Simulation summary

- niobium hemicarbide (P-3m1): r²SCAN+rVV10 magnetic moment 0.00 μB per formula unit
- MgSi2Se5 (C2/c): r²SCAN+rVV10 total spin moment per formula unit 0.00 μB